First-principles data

Formula & Space group & Functional & Magnetic moment [μB/atom] \\
\hline
LaFe2Ni3 & P6/mmm & DFT-r2SCAN & 1.19 \\
CdRh2O4 & Fd-3m & DFT-PBEsol & 0.00 \\